DFT results

formula & space group & theory & formation energy per atom [eV atom⁻¹] \\
\hline
Ni3(SeO3)3·H2O & P-1 & r2SCAN+U & -1.10 \\